DFT results

At the r2SCAN level, In$_2$TaHf$_3$B$_6$ [No. 156] shows a V/N of 13 Å3/atom.

At the PBEsol level, ordered ZnZr$_{0.75}$Ti$_{0.25}$N$_2$ [No. 156] shows a modulus of elasticity in shear of 79 GPa and an elastic modulus (E) of 209 GPa.

At the r2SCAN level, dolomite (MgCaC$_2$O$_6$) (uniaxial strain ∥ [11$\bar{2}$0]: +1.6%, transverse dimensions constant) (remark: doubtful: two programs disagree under PBEsol) shows a conduction-band effective mass of 1.61 mₑ.

At the HSE06 level, In$_3$Ni$_2$ [No. 164] (uniaxial strain ∥ [11$\bar{2}$0]: +1.6%) (remark: without LO-TO splitting) shows a highest optical phonon frequency at Γ of 213 cm⁻¹.

At the HSE06 level, the Se 3d5/2 core level of Ga$_3$CuP$_2$Se$_2$ [No. 115] shows a core-level binding energy referenced to the VBM of 53.43 eV.

At the HSE06 level, a substitutional Mg impurity at the Y site in GaYS$_3$ [No. 40] shows an E(1+/1-) - E$_{VBM}$ of 0.54 eV and an E$_{CBM}$ - E(1+/1-) of 2.31 eV.

At the r2SCAN level, the (110) surface of Bi2Ru2O7 [Fd-3m] (ending in BiRuO3 over 2 O and, on the other side, ending in 2 O over BiRu) shows a γ$_{avg}$ of 0.97 J m-2 and a mean direction-averaged surface stress (tensile positive) of -0.2 N/m.

According to r2SCAN, SnRh$_2$La$_2$ [No. 127] has a width of the hyperbolic frequency range of 0.00 eV and an average interband dielectric loss factor ε″ over the 800–2500 nm band of 40.

At the HSE06 level, fergusonite-type TaNdO$_4$ (remark: 4f levels left out) shows a calculated E$_{gap}$ of 5.7 eV.

According to r2SCAN, an AlMnAu$_2$(110) slab [No. 225] (AlMnAu2-terminated, with AlMnAu2 beneath) has a local magnetic moment of the topmost Mn atoms of 4.34 μB.

At the r2SCAN+U+rVV10 level, NiCuI$_4$ [No. 5] shows a net magnetization of 0.2 μB/atom.

According to r2SCAN+U, Ni$_5$Sr$_6$O$_{15}$ [No. 155] has a mean linear CTE at 300 K of 11.7 ppm/K, a mean CLTE, 300 K to 1000 K of 13.1 ppm/K, an α$_L$ (full QHA, 300 K) of 12.5 ppm/K, a mean Gruneisen coefficient γ(300 K) of 1.51, a thermal pressure coefficient at 300 K of 3.9 MPa/K and a zero-point volume expansion of 0.77 % of volume.